Computed values

Compound & Space group & System & Method & Remark & Result \\
\hline
Chevrel-phase Mo6S8Tm & - & - & DFT (r2SCAN) & - & energy above hull 0.0 meV/atom; states at Fermi level 0.37 per eV per atom; unenhanced Sommerfeld coefficient 12.9 mJ/(mol K²); density 6.16 g/cm³ \\
Ag2MgAlTe4 & I-4 & - & r²SCAN+rVV10 & - & energy above hull 80 meV/atom; cohesive energy 3.14 eV/atom; states at Fermi level 0.86 per eV per atom; unenhanced Sommerfeld coefficient 16.32 mJ/(mol K²); density 5.17 g/cm³; formation energy with spin-orbit coupling -0.397 eV/atom \\
amorphous Al74Y15Ti11 oxide & - & - & r²SCAN+rVV10 & a learned potential made the glass & vibrational entropy at 300 K 1.76 k_B per atom; zero-point energy 84.7 meV/atom \\
Al2BAs3 & I-4m2 & - & PET-OMAD-S (machine-learned potential) & - & lowest optical phonon at the zone centre (negative if imaginary) 86.53 cm⁻¹; mean linear thermal expansion coefficient at 300 K 4.857 10⁻⁶/K; mean Grüneisen parameter at 300 K 0.669; heat capacity at constant pressure at 300 K 126.96 J/(mol K); entropy at 298.15 K 147.18 J/(mol K) \\
AgAl3Sc4 & I4/mmm, tetragonal & - & DFT (r2SCAN) & - & energy above hull 9 meV/atom; cohesive energy 4.14 eV/atom; states at Fermi level 0.60 per eV per atom; unenhanced Sommerfeld coefficient 11.28 mJ/(mol K²); density 3.90 g/cm³ \\
Al5TiW2 & P4/mmm, tetragonal & ε_[110] = +0.5%, uniaxial & PBEsol+DMFT & - & electronic heat capacity coefficient γ 11.240 mJ/(mol K²) \\
CoGa5Tb & P4/mmm, tetragonal & - & DFT (r2SCAN) & - & energy above hull 0.0 meV/atom; states at Fermi level 0.26 per eV per atom; unenhanced Sommerfeld coefficient 4.27 mJ/(mol K²); density 7.94 g/cm³ \\
Ti5Ir & Cmmm & - & DFT (r2SCAN) & - & energy above hull 51 meV/atom; cohesive energy 5.45 eV/atom; states at Fermi level 0.84 per eV per atom; unenhanced Sommerfeld coefficient 11.94 mJ/(mol K²); density 7.36 g/cm³; formation energy with spin-orbit coupling -0.358 eV/atom \\
In2Lu6O & Fm-3m, cubic & - & DFT-PBEsol & - & lowest optical phonon at the zone centre (negative if imaginary) 49.96 cm⁻¹; mean linear thermal expansion coefficient at 300 K 12.48 10⁻⁶/K; mean Grüneisen parameter at 300 K 1.503; heat capacity at constant pressure at 300 K 225.54 J/(mol K); entropy at 298.15 K 389.79 J/(mol K) \\
Au2MgZn2Zr & P-3m1, trigonal & - & DFT (r2SCAN) & - & energy above hull 20 meV/atom; cohesive energy 3.33 eV/atom; states at Fermi level 0.50 per eV per atom; unenhanced Sommerfeld coefficient 7.08 mJ/(mol K²); density 10.08 g/cm³; formation energy with spin-orbit coupling -0.491 eV/atom \\
delta′-Ti2N & I41/amd & - & PBEsol+DMFT & - & electronic heat capacity coefficient γ 3.975 mJ/(mol K²) \\
Ru7Ga3 & C2/m & - & PBEsol+DMFT & - & electronic heat capacity coefficient γ 26.58 mJ/(mol K²) \\